## AgGaSO (space group P1, No. 1), ordered P1 structure with 60% unlike-atom pairs
GGA-PBEsol results
remark: doubtful: a label or description may not fit the structure that was computed
calculated band gap: 0.53 eV

## V2MnBr6 (space group C2/m), sheet, 2 layers
SOGGA results
remark: not the ground state
maximum local spin moment: 4.427 μ_B